First-principles data

| crystal | space group | system | functional | remark | result |
|---|---|---|---|---|---|
| CsSrNpBr6 | P-31c | 237Np Mössbauer spectrum | r2SCAN meta-GGA | - | isomer shift at Np nuclei (NpAl2 standard) 29 mm/s |
| Zn2Sn2As3P | C2 | As on P's site, in the growth that favours it most | r²SCAN+rVV10 with HSE06 band edges | - | formation energy at the VBM for charge state 0 -0.01 eV |
| MoFeB | Pnma | - | r2SCAN meta-GGA | - | maximum ρλ over the transport axes 22.6 ×10⁻¹⁶ Ω m² |
| HfEr2S5 | No. 62 | V(Er) | r²SCAN with HSE06 band edges | 4f levels left out | ε(+/-) − E_v 0.71 eV; E_c − ε(+/-) 1.37 eV; ε(-/3-) − E_v 0.83 eV; E_c − ε(-/3-) 1.24 eV |
| Pr5Si2O8(SeO3)3F | P-1 | interstitial O, in the growth that favours it most | r²SCAN with HSE06 band edges | further charges may be stable | defect formation energy with E_F halfway between the VBM and CBM 1.19 eV |
| Al5AuMn4 | No. 123 | - | DFT (PBEsol) | - | formation energy from the elements -0.26 eV/atom |
| ZnCoIrO6 | P-31c | - | r²SCAN+U | - | electronic DOS at the Fermi energy 0.40 per eV per atom |
| MgSiAsP | No. 24 | V(As), in the growth environment that most promotes this defect | r²SCAN with HSE06 band edges | - | defect formation energy with E_F halfway between the VBM and CBM 2.79 eV |
| GaIrNi | No. 8 | - | r2SCAN meta-GGA | - | V/N 12.9 Å3/atom |
| AlAuTe | No. 12 | at T = 600 K | r²SCAN+rVV10 | - | wavenumber below which vibrational modes carry 50% of the heat current 30 1/cm; wavenumber below which vibrational modes carry 90% of the heat current 72 1/cm |
| BeCu2SiS4 | No. 82 | - | r²SCAN+rVV10 | - | V/N 16.4 Å3/atom |
| Cu3Pd4Fe | No. 12 | - | r2SCAN meta-GGA | - | Fe 3d partial density of states at the Fermi level per eV per Fe atom 0.89; Pd 4d partial density of states at the Fermi level per eV per Pd atom 0.36; Cu 3d partial density of states at the Fermi level per eV per Cu atom 0.11 |